Computed values

According to LDA, Co$_{8}$Fe$_{4}$AlSi$_{3}$ (space group Pm$\bar{3}$m, No. 221) (remark: another spin order may be lower) has a magnetic moment per formula unit of 20.27 μB. At the r²SCAN+D4 level, PCl$_{5}$ (space group R3m, No. 160) shows a magnetic moment per formula unit of 0.00 μB. According to HSE06+D3, HfTi$_{6}$S$_{14}$ (space group R$\bar{3}$, No. 148) has a net magnetic moment of 0.00 μB per formula unit. According to r²SCAN+U, BaCuFeF$_{7}$ (space group Cc, No. 9) has a magnetic moment of 0.00 μB per formula unit. According to r2SCAN, V3C (space group C2221) has a net magnetic moment per f.u. of 0.00 μB. At the r²SCAN+rVV10 level, CsCdAs (space group P4/nmm) shows a net magnetic moment of 0.00 μB per formula unit. At the r2SCAN level, LaMn$_{2}$Si$_{2}$ (space group I4/mmm, No. 139) shows a net magnetic moment of 0.00 μB per formula unit. According to r2SCAN, BaInAlSi (space group P$\bar{1}$, No. 2) has a net moment of 0.00 μB/formula unit. According to r²SCAN+rVV10, Cs3TaSe4 (space group Pnma) has a net moment of 0.00 μB/formula unit. At the PBEsol level, Li7N2F (space group Cm) shows a total spin moment per formula unit of 0.00 μB. According to PBE, ZrVW8 (space group P4/n) has a magnetic moment of 0.00 μB/formula unit. At the LDA level, ZrCoN$_{2}$ (space group R$\bar{3}$m, No. 166) (remark: not the ground state) shows a total spin moment per formula unit of 0.64 μB. According to r2SCAN, VZnB (space group Cmcm, No. 63) (remark: the magnetic order is undecided) has a magnetic moment per formula unit of 0.4 μB. According to r2SCAN, EuIn2Bi2 (space group P-3m1) (remark: another spin order may be lower) has a magnetic moment per formula unit of 7.13 μB. At the r²SCAN+rVV10 level, orthorhombic perovskite CaRuO$_{3}$ shows a net moment per formula unit of 2.0 μB. According to r²SCAN+rVV10, PrH$_{2}$I (space group R$\bar{3}$m, No. 166) (remark: 4f moments left out) has a magnetic moment per formula unit of 0.00 μB. According to r²SCAN+rVV10, LiN$_{3}$O$_{4}$·2H$_{2}$O (space group C2/c, No. 15) has a net moment per formula unit of 0.00 μB. At the AM05 level, Cr$_{2}$S$_{3}$ (space group R$\bar{3}$, No. 148) shows a total magnetic moment of 0.01 μB per formula unit. At the r2SCAN level, Sc2MnAgC (space group P4/mmm) shows a total spin moment of 0.00 μB per formula unit. According to r²SCAN+rVV10, BaGa$_{2}$Te$_{4}$ (space group P4/nbm, No. 125) has a magnetic moment of 0.00 μB/formula unit. According to PBEsol, IrCo$_{2}$GeSi$_{2}$ (space group Amm2, No. 38) has a total magnetic moment of 0.40 μB/formula unit. At the OFR2 level, L10 NiPt (space group P4/mmm) shows a magnetic moment of 1.1 μB/formula unit. At the r²SCAN+rVV10 level, GeSi$_{4}$H$_{2}$Cl (space group C2/m, No. 12) shows a net magnetic moment of 0.00 μB per formula unit. According to r²SCAN+rVV10, Sr$_{6}$WO$_{6}$F$_{6}$ (space group R$\bar{3}$, No. 148) has a magnetic moment of 0.00 μB/formula unit. According to r²SCAN+rVV10, Tb(SO$_{3}$)Cl (space group Pnma, No. 62) (remark: 4f moments left out) has a total spin moment of 0.00 μB/formula unit. According to r2SCAN, BaPbGeO$_{5}$ (space group C2/c, No. 15) has a net magnetic moment of 0.00 μB per formula unit. According to PBE+U, Ca$_{2}$CrSbO$_{6}$ (space group P2$_{1}$/m, No. 11) has a magnetic moment of 0.00 μB/formula unit. At the r2SCAN level, tetragonal SrMoO$_{4}$ shows a magnetic moment of 0.00 μB/formula unit. At the PBE level, FeRh$_{3}$AsP$_{2}$ (space group Pnma, No. 62) shows a net magnetic moment per f.u. of 0.00 μB. According to PBEsol, NaPtIr$_{2}$O$_{6}$ (space group Cmmm, No. 65) has a magnetic moment of 0.00 μB per formula unit. According to HSE06, MgTeO4 (space group P2/c) has a magnetic moment of 0.00 μB per formula unit. According to r2SCAN, 3R-AgNiO2 (space group R-3m) has a net moment of 1.0 μB/formula unit.